Calculated properties

Si₇Ge₃CSn₃ [Cm, #8] / PET-MAD-S 1.6 (machine-learned potential) / conventional cell volume 609.9 Å³ / number of formula units Z 2
ZrVSe [I4/mmm] / r2SCAN+rVV10 / unit cell volume (12 atoms) 197.5 Å³ / volume per atom 16.46 Å³
LiCl₃ [R3̄m, #166] / GGA-PBEsol / unit cell volume (hexagonal axes) 269.2 Å³ / number of formula units Z 3 / volume per atom 22.43 Å³
C10H8Br2I2N2Pd [P-1] / rVV10 / volume of the conventional unit cell 387.9 Å³ / number of formula units Z 1
LiNi₂O₄ [Imma, #74] / r2SCANh / volume of the conventional unit cell 254.5 Å³ / number of formula units Z 4
Laves phase CsBi2 [Fd-3m] / DFT-LDA / volume of the unit cell (24 atoms) 879.8 Å³
YCr₂AlO₆ [R3, #146] / HSE / cell volume (hexagonal axes, 30 atoms) 309.4 Å³
FeNi₅Al₂ [Pbam, #55] / r²SCAN / unit cell volume 179.5 Å³ / number of atoms in the cell 16
Ag₂GaBC₂ [P6̄m2, #187] / SevenNet-0 (machine-learned potential) / unit cell volume (6 atoms) 71.59 Å³
Ru₄SbP [P4mm, #99] / PET-OMat-S (machine-learned potential) / unit cell volume 93.15 Å³ / number of formula units Z 1 / volume per atom 15.53 Å³
InIrS₃ [Pna2₁, #33] / r²SCAN / unit cell volume (Z = 4) 366.4 Å³
HfTiS₄ [P4̄m2, #115] / GGA-PBEsol / unit cell volume 111.7 Å³ / number of formula units Z 1
rock-salt PbSe [Fm-3m] / r²SCAN / cell volume V (Z = 4) 234.9 Å³
titanium(IV) oxide (TiO₂) [P4₂/nmc, #137] / PW91 / unit cell volume 60.96 Å³ / number of formula units Z 2
PbB₂S₄ [I422, #97] / r²SCAN / volume of the unit cell 271.0 Å³ / number of atoms in the cell 14 / volume per atom 19.35 Å³
Fe4Zn3 [I4/mmm] / r²SCAN / conventional cell volume (Z = 2) 177.0 Å³ / volume per atom 12.64 Å³
cobalt(IV) oxide (CoO₂) [Pa3̄, #205] / r2SCAN+U / conventional cell volume 113.6 Å³ / number of formula units Z 4 / volume per atom 9.470 Å³
LiAl₂SbTe₂ [I4̄m2, #119] / r2SCAN+D4 / unit cell volume (Z = 2) 352.9 Å³ / volume per atom 29.41 Å³
Cs₂VPbCl₆ [Fm3̄m, #225] / GGA-PBEsol / unit-cell volume (Z = 4) 1163 Å³
Ga₃P₂As [P3m1, #156] / CHGNet 0.3.0+D3(BJ) (machine-learned potential) / cell volume V (6 atoms) 125.3 Å³ / volume per atom 20.89 Å³
Nb₈B₄Sn₂SeS [Imm2, #44] / r²SCAN / conventional cell volume (32 atoms) 498.8 Å³
Mg6SiGe2 [Immm] / MACE-MPA-0+D3(BJ) (machine-learned potential) / unit-cell volume (Z = 2) 371.6 Å³
K₈Ba₃PbIr₄O₁₆ [Fmm2, #42] / r²SCAN / cell volume 2290 Å³ / number of formula units Z 4
MgLa₆Al [P4/mmm, #123] / PET-OMAD-S (machine-learned potential) / unit cell volume 243.8 Å³ / number of atoms in the cell 8 / volume per atom 30.48 Å³
MgCdSeS [Pc, #7] / r²SCAN / cell volume V 199.2 Å³ / number of atoms in the cell 8 / volume per atom 24.90 Å³
Be₂VN₃ [Cmc2₁, #36] / r²SCAN / volume of the unit cell 207.6 Å³ / number of atoms in the cell 24 / volume per atom 8.650 Å³
La₄BiTe₃ [I4/mmm, #139] / r2SCAN+rVV10 / unit cell volume (Z = 2) 550.2 Å³
CoMoN2 [P63/mmc] / r²SCAN / conventional cell volume 76.70 Å³ / number of formula units Z 2
Ca₂ZrBr₆ [P2₁/m, #11] / r2SCAN+rVV10 / unit-cell volume (18 atoms) 537.3 Å³ / volume per atom 29.85 Å³
ZnAlGaO₄ [Imma, #74] / GGA-PBEsol / unit-cell volume 277.4 Å³ / number of formula units Z 4 / volume per atom 9.909 Å³
ZnHgTi₂O₆ [R3, #146] / BLYP / cell volume (hexagonal axes) 362.7 Å³ / number of atoms in the cell 30
GeZrO3 [Pm-3m] / SevenNet-0 (machine-learned potential) / cell volume V 70.87 Å³ / number of atoms in the cell 5